Within r2SCAN meta-GGA, hexagonal YPd2Al [P63/mmc] is found to have a density of 7.29 g/cm³, an energy above competing phases of -9 meV/atom, a cohesive energy of 4.94 eV/atom and a states at Fermi level of 0.54 per eV per atom.

Within r2SCAN+U, tetragonal Ra3BiMnF5 [P4/nmm] is found to have a density of 7.14 g/cm³ and an energy above competing phases of -34 meV/atom.